## Na2ZnSn2S6 (Fdd2)
AM05 results
conventional cell volume (88 atoms): 2284 Å³

## tetragonal ordered Ta0.5Nb2.5In (I4/mmm, #139)
WC results
cell volume V (16 atoms): 293.8 Å³
volume per atom: 18.36 Å³

## cubic Ga4O (P-43m, #215)
LDA results
unit cell volume (Z = 1): 81.50 Å³

## Hf6NiPt (Pm-3)
HSE06 results
volume of the conventional unit cell: 155.0 Å³
number of atoms in the cell: 8

## orthorhombic SrCaIr2O6 (Amm2, #38)
SevenNet-l3i5 (machine-learned potential) results
cell volume V: 243.6 Å³
number of atoms in the cell: 20

## trigonal Cd2SnBr6 (P-31m, #162)
r²SCAN results
cell volume V: 281.4 Å³
number of atoms in the cell: 9
volume per atom: 31.27 Å³

## CaHgSi2P4 (I-4)
r2SCANh results
volume of the conventional unit cell (16 atoms): 353.1 Å³

## monoclinic Ca8IrPd2 (C2/m, #12)
r²SCAN results
unit-cell volume: 623.9 Å³
number of atoms in the cell: 22

## TaTi2AlB (P4/mmm)
HSE06 results
volume of the conventional unit cell: 77.23 Å³
number of formula units Z: 1

## monoclinic Y3NiSn3 (C2/m, #12)
r²SCAN results
unit-cell volume (28 atoms): 685.2 Å³

## Zr2PdSi2 (C2/m)
HSE06 results
conventional cell volume: 168.7 Å³
number of formula units Z: 2

## Ir2Co5Ni (C2/m)
PBEsol results
unit cell volume (Z = 2): 183.6 Å³